Calculated properties

Fr2H4Mg [I4/mmm] by r2SCAN+SOC => hole conductivity effective mass (directional harmonic mean) 0.971 m0